Calculations on Au2TeSe in Cm with r²SCAN+rVV10 yield a B$_{0}$ of 31 GPa.
With r²SCAN+rVV10, we obtain for Sr$_{2}$Bi$_{2}$O$_{2}$S$_{3}$ in C2/m a B$_{0}$ of 53 GPa.
Calculations on C$_{10}$H$_{14}$CdN$_{8}$O$_{2}$ in P$\bar{1}$ with r²SCAN+rVV10 yield a B$_{0}$ of 14 GPa.
Calculations on V5Pt in Cmmm with SevenNet-0 (machine-learned potential) yield a B$_{0}$ of 224 GPa.